Simulation summary

MnInAl2 in #139
functional: HISS
remark: doubtful
unit cell volume: 147.7 Å³
number of atoms in the cell: 8
volume per atom: 18.46 Å³